First-principles data

## MoWS6 (C2/m)
PBEsol results
unit cell volume: 298.6 Å³
number of formula units Z: 2

## Cs2Pb2O3 (#199)
r²SCAN+rVV10 results
unit cell volume (28 atoms): 729.7 Å³

## La5Cu2Ag (#140)
r2SCAN results
unit cell volume: 917.1 Å³
number of atoms in the cell: 32

## ZrZn (Pm-3m)
r²SCAN+rVV10 results
unit cell volume: 36.32 Å³
number of formula units Z: 1
volume per atom: 18.16 Å³

## Cd3ZnSe4 (P-43m)
r²SCAN+rVV10 results
unit cell volume: 214.2 Å³
number of formula units Z: 1
volume per atom: 26.78 Å³

## NaO (sodium peroxide) (#12)
LDA results
unit cell volume (8 atoms): 103.5 Å³

## AgAu2Sn (#25)
r2SCAN results
unit cell volume (Z = 2): 151.4 Å³

## KSbF6 (potassium hexafluoroantimonate) (#132)
PBEsol results
unit cell volume: 270.2 Å³
number of atoms in the cell: 16

## NaSr2BrO6 (C2/m)
r2SCAN results
unit cell volume: 249.6 Å³
number of formula units Z: 2

## Mn2CoH4Cl (#107)
r²SCAN+rVV10 results
unit cell volume: 205.1 Å³
number of formula units Z: 2

## Ba2Cu7(AsO4)6 (P-1)
r²SCAN+U results
unit cell volume (Z = 1): 502.7 Å³

## LaHfNbO5 (#29)
r²SCAN+rVV10 results
unit cell volume (32 atoms): 430.7 Å³